Crystal & Symmetry & Case & measured & Theory & Remark & Result \\
\hline
trigonal Pb₃S₂Te₂Zn & P3m1 & - & - & WC & doubtful: it includes the strain energy of another functional's geometry & enthalpy of formation -0.29 eV per atom \\
cubic FeTeZr & F4̄3m & positive charge carriers (holes) & - & r2SCAN with spin–orbit coupling & The undoped crystal's own electrons and holes change the coefficient by 10 μV/K or more up to 10¹⁸ per cm³ at 900 K, and the second set's often at heavier doping and lower temperature too. Those values hang on the gap, and on giving electrons and holes the same relaxation time. r2SCAN usually makes a gap too narrow. HSE06 gives these bands a gap of 1.77 eV & (PF/τ)_max (300 K) 33 ×10¹⁰ W/(m K² s); (PF/τ)_max (600 K) 83 ×10¹⁰ W/(m K² s); (PF/τ)_max (900 K) 120 ×10¹⁰ W/(m K² s) \\
rhombohedral C₆CaN₆O₆Ra₂ & R3̄ & - & - & r2SCAN shifted to the HSE06 gap & - & direct-transition absorption onset at α = 1 × 10⁴ cm⁻¹ 6.11 eV; calculated energy difference ΔE (absorption onset minus band gap) 0.04 eV; direct-transition absorption onset at α = 10 × 10⁴ cm⁻¹ 6.14 eV; optical absorption coefficient for vertical transitions at a wavelength of 589 nm 0.00 per μm; photovoltaic efficiency limit of a 0.5 μm film from direct optical transitions 0.0 % \\
SrIrGeSi2 & I4mm & - & - & DFT-r2SCAN & - & K0 107 GPa \\
Ca6Sb3O2 & I4/mmm & - & - & r2SCAN+rVV10 & - & C_abs/V of a small sphere in water (400–700 nm) 3.9 μm²/μm³; C_abs/V of a small sphere in water (700–1350 nm) 13 μm²/μm³ \\
2H-moly disulfide & - & Pd_Mo defect & - & DFT-HSE06 & - & full width at half maximum of the emission band at 300 K for electron capture at charge 0 0.20 eV \\
Sc8CAs3Se4 & R-3m & - & - & DFT-r2SCAN & - & V/N 19.5 Å3/atom \\
Cd2HgMgTe4 & Pmm2 & - & - & HISS & - & K0 42 GPa \\
ZnAl2O4 spinel & Fd-3m & neutral O vacancy, O-rich & - & DFT-r2SCAN & - & ΔEf without atomic relaxation 6.82 eV; change in total magnetization 0.0 Bohr magnetons \\
triclinic C₁₇H₁₇ClN₂O₃ & P1̄ & V_Cl defect & - & r2SCAN+rVV10 with HSE06 band edges & Its formation energy is below zero at every Fermi level, so either the crystal takes up this defect in bulk, or a competing phase that would limit it isn't listed & (0/−) charge transition level above the VBM 2.35 eV; (0/−) charge transition level below the CBM 1.13 eV \\
YNbO₄ (010) contacted by Ag (110) & - & - & - & r2SCAN+rVV10 with HSE06 band edges & this method failed a lab check: a barrier's change between two metals on one substrate & Ec − EF at the interface 0.644 eV; EF − Ev at the interface 4.54 eV \\
trigonal Mn₄TaW & P3̄m1 & - & - & r2SCAN with spin–orbit coupling & - & anisotropy constant K 7.29 MJ/m³; magnetic anisotropy energy (MAE) 0.94 meV per magnetic atom \\
orthorhombic O₇SnTiY₂ & Imma & - & - & DFT-r2SCAN & - & shear modulus G 106 GPa; elastic modulus (E) 269 GPa; Poisson's ratio (μ) 0.27; density ρ 5.63 g/cc; bulk modulus −V(∂P/∂V) 193 GPa; universal anisotropic index 0.06 \\
TlBr3 & R-3 & - & TlBr3 (phase not stated): formation enthalpy -59 kcal/mol (298 K) & r2SCAN+rVV10 & - & energy above the convex hull 0.0 meV per atom; E_coh per atom 2.28 eV per atom; density ρ 5.76 g/cc; formation energy with SOC -0.561 eV per atom \\
tetragonal F₅GaLi₂ & P4/mmm & - & - & DFT-PBEsol & - & lowest zone-center optical phonon frequency (negative if imaginary) -278.3 cm^-1; average high-frequency dielectric constant 1.961; isotropically averaged refractive index n(λ → ∞) 1.400; birefringence n∥ − n⊥ relative to the optic axis 0.031 \\
CdPSeS2 & C2/m & - & - & HSE06+D3 & - & lowest zone-center optical phonon frequency (negative if imaginary) 21.41 cm^-1 \\
Cs2NaBiBr6 & P21/c & - & - & DFT-r2SCAN & - & r2SCAN-calculated gap in the absence of spin-orbit effects 3.57 eV \\
orthorhombic ordered Bi₂Se₁.₅S₁.₅ & Pmc2₁ & positive charge carriers (holes) & - & HSE06 with spin–orbit coupling & - & thermoelectric power at 900 K and a carrier density of 1e+18 cm⁻³ 598 uV/K; thermoelectric power at 900 K and a carrier density of 1e+19 cm⁻³ 492 uV/K; thermoelectric power at 900 K and a carrier density of 1e+20 cm⁻³ 300 uV/K; thermoelectric power at 900 K and a carrier density of 1e+21 cm⁻³ 146 uV/K \\
tetragonal FeMnTaTi & P4mm & - & - & DFT-r2SCAN & - & Fermi-level density of states 0.28 per eV per atom \\
orthorhombic AuRu₂Y₅ & Fmmm & neutral Y_Ru defect (site 2 of 2), calculated in a cell of 32 atoms & - & MS1 & - & density of states within about 0.4 eV of the Fermi energy 0.886 states/eV per atom \\
Al8BiP7 & F-43m & - & - & Boltzmann equation in r2SCAN & - & ratio of maximum to minimum directional lattice thermal conductivity at 300 K from the Boltzmann transport equation with the r2SCAN functional 1.00; lattice thermal conductivity along the least conductive direction at 300 K (BTE, r2SCAN) 33.14 W/mK; average phonon broadening relative to mode frequency at 300 K from the BTE with the r2SCAN functional 0.34 %; κl,avg at T = 300 K (r²SCAN) 33.1 W/mK \\
orthorhombic Ag₆Al₆Y & Immm & - & - & DFT-r2SCAN & - & electric field gradient Vzz at Y -1.31 ×10²¹ V/m²; EFG asymmetry parameter η at the Y site 0.68 \\
tetragonal lanthanum orthovanadate & P4/nbm & electron transport & - & HSE06 with spin–orbit coupling & - & peak thermoelectric power factor per relaxation time at 300 K for a thermopower magnitude of 100 μV/K or more 5.7 ×10¹⁰ W/(m K² s) \\
rhombohedral trizinc tellurate & R3 & - & - & DFT-r2SCAN & - & main Raman peak position 697 cm^-1; percent of the area under the Raman spectrum due to the strongest band 81; Raman efficiency of the strongest peak 830 ×10⁻⁹ per cm per sr; Raman efficiency (total) 1000 ×10⁻⁹ per cm per sr; average electronic dielectric constant 4.24 \\
YSc(PO4)2 & I-4m2 & - & - & DD-r2SCANH with spin-orbit coupling & - & calculated E_gap 7.98 eV \\
cubic As₃ClNa₄O₁₂Zn₃ & P4̄3n & - & - & DFT-r2SCAN & - & K0 49 GPa \\
cubic Ni₃RuSi₈ & Pm3̄m & - & - & DFT-r2SCAN & - & enthalpy of formation -0.38 eV per atom \\
K2TaCl4F2 & C2/m & - & - & r2SCAN+rVV10 & - & shortest Ta–F bond length 1.91 angstrom; shortest Ta–Cl bond length 2.44 angstrom; shortest K–F bond length 2.95 angstrom \\
tetragonal BTe₂Ti₄ & I4/m & - & - & DFT-r2SCAN & - & Ti 3d partial density of states at the Fermi level per eV per Ti atom 0.46; B 2p partial density of states at the Fermi level per eV per B atom 0.041; Te 5s partial density of states at the Fermi level per eV per Te atom 0.004; Te 5p partial density of states at the Fermi level per eV per Te atom 0.039 \\
cubic InPd₂Zr & Fm3̄m & - & - & DFT-PBEsol & without LO-TO splitting & highest phonon wavenumber at q = 0 (without LO–TO splitting) 168 cm^-1 \\
a-Se-Sb (12 at.% Sb, balance Se) & - & - & - & r2SCAN+rVV10 & - & density ρ 4.498 g/cc; elastic modulus (E) 12.044 GPa; average bond length 2.460 angstrom \\
a-Si-Mg-O (cation ratio Si:Mg = 94:6) & - & - & - & a learned potential & - & density ρ 2.216 g/cc; atom density 66.626 atoms/nm³; ⟨CN_cation⟩ 4.024 \\